In3GaN4 (R-3m, No. 166)
functional: r²SCAN
conduction-band effective mass: 0.10 m0